Computed values

Within r2SCAN+rVV10, InBa2SbSe5 (space group Cmc21) is found to have an electron effective mass m* of 0.25 m0.
Within r²SCAN, WSr2O5 (space group C2/c) is found to have an electron m* at 2° relative to the c axis of 0.62 m0, an electron effective mass along b of 1.3 m0 and an electron effective mass m* along a direction tilted 2° from the reciprocal axis a* of 1.8 m0.
P4/nmm NaMgAs(101) on Immm Sr2PdO3(101) was studied in r2SCAN+rVV10, where its interfacial work of separation equals 0.97 J m⁻², its smallest cross-interface atomic separation equals 1.90 angstrom and its interface dipole equals 1.31 eV.
Within r²SCAN, Al8Mn4Sc (space group I4/mmm) is found to have a Re(ε) at 633 nm of -0.34 and an optical dielectric constant (imaginary part, 633 nm) of 24.
Within r²SCAN, Al2Y3Si4 (space group C2/m) is found to have a ΔEf of -0.60 eV atom⁻¹.
Within r2SCAN+rVV10, Bi2CdMgBa (space group P3m1) is found to have a conduction-band density-of-states effective mass of 0.033 m0, a Nc at 300 K of 1.5e+17 per cm³, an energy of the next conduction band above the lowest one of 0.83 eV, a hole eff. mass of 0.29 m0, a valence-band density-of-states effective mass of 0.56 m0 and an effective density of states in the valence band at 300 K of 1e+19 per cm³.
Within r²SCAN, Ru2NiLa2 (space group Immm) is found to have a ρλ product along the least favorable axis of 28.9 ×10⁻¹⁶ Ω m².
Within r²SCAN, Co2Sr3O4Cl2 (space group I4/mmm) is found to have an average cobalt spin moment with its induced spin polarisation included of 2.81 μ_B.
Within r²SCAN, the Rh3Co2 (01-11) surface (space group P-3m1) is found to have a surface formation energy of 2.10 J m⁻².
Within r²SCAN, Sc(H2PO4)3 (scandium dihydrogen phosphate) (space group R3c) is found to have a bulk modulus divided by modulus of rigidity of 1.96, a longitudinal acoustic velocity of 6.32 km s⁻¹, a vt of 3.48 km s⁻¹, a mean sound velocity vm of 3.88 km s⁻¹, a T_Debye of 508 K and a minimum lattice thermal conductivity κ_min of 1.4 W/m·K.
HfSnS3Te (space group P3m1) was studied in rVV10, where its bulk modulus equals 33 GPa.
AlCo6Y12 (space group Im-3) was studied in r²SCAN, where its ΔEf equals -0.11 eV atom⁻¹.